{"compound": "tetragonal EuOF", "space_group": "P4/nmm, No. 129", "method": "DFT (r2SCAN)", "unit-cell volume [Å³]": 85.26, "number of atoms in the cell": 6, "volume per atom [Å³]": 14.21}
{"compound": "KNaSe3", "space_group": "Cmc21", "method": "DFT-PBE", "unit-cell volume (Z = 4) [Å³]": 587.8}